Calculated properties

r²SCAN gives TaRuPdPt (space group Pmmm) a field gradient Vzz (Ta) of -3.62 ×10²¹ V/m², a quadrupole coupling size (Ta) of 278 MHz, a highest NQR line (Ta) of 59.1 MHz, a field gradient Vzz (Ru) of -4.56 ×10²¹ V/m² and a field gradient's asymmetry (Ru) of 0.54.
r²SCAN predicts that CsCd(NO2)3 (space group R3) has a field gradient Vzz (Cs) of -0.32 ×10²¹ V/m², a field gradient's asymmetry (Cs) of 0.00, a quadrupole coupling size (Cs) of 0.027 MHz, a highest NQR line (Cs) of 0.006 MHz, a field gradient Vzz (Cd) of -2.79 ×10²¹ V/m² and a field gradient's asymmetry (Cd) of 0.00.
r²SCAN gives Na₂ZrSe₂S (space group C2/m) a field gradient Vzz (Zr) of 0.84 ×10²¹ V/m², a field gradient's asymmetry (Zr) of 0.89, a quadrupole coupling size (Zr) of 3.59 MHz, a highest NQR line (Zr) of 0.967 MHz, a field gradient Vzz (Se) of -3.64 ×10²¹ V/m² and a field gradient's asymmetry (Se) of 0.12.
r2SCAN+rVV10 predicts that MgGeS3 (space group C2/m) has a field gradient Vzz (Mg) of 1.85 ×10²¹ V/m², a field gradient's asymmetry (Mg) of 0.06, a quadrupole coupling size (Mg) of 8.88 MHz, a highest NQR line (Mg) of 2.66 MHz, a field gradient Vzz (Ge) of -4.18 ×10²¹ V/m² and a field gradient's asymmetry (Ge) of 0.84.
r²SCAN gives Ba2AlNbS6 (space group R-3m) a field gradient Vzz (Nb) of -0.90 ×10²¹ V/m², a field gradient's asymmetry (Nb) of 0.00, a quadrupole coupling size (Nb) of 6.98 MHz and a highest NQR line (Nb) of 1.16 MHz.
r2SCAN+U gives Ag2MnO2(PO4) (space group C2/m) a field gradient Vzz (P) of 0.93 ×10²¹ V/m² and a field gradient's asymmetry (P) of 0.19.
r2SCAN+rVV10 gives C12H12AlCl2N (space group P21) a field gradient Vzz (N) of -7.16 ×10²¹ V/m², a field gradient's asymmetry (N) of 0.04, a quadrupole coupling size (N) of 3.54 MHz, a highest NQR line (N) of 2.69 MHz, a field gradient Vzz (Al) of -4.26 ×10²¹ V/m² and a field gradient's asymmetry (Al) of 0.34.
r2SCAN+rVV10 gives Ba2LaSe3 (space group P-3m1) a field gradient Vzz (Ba) of -2.71 ×10²¹ V/m², a field gradient's asymmetry (Ba) of 0.00, a quadrupole coupling size (Ba) of 15.5 MHz, a highest NQR line (Ba) of 7.75 MHz, a field gradient Vzz (La) of 2.48 ×10²¹ V/m² and a field gradient's asymmetry (La) of 0.00.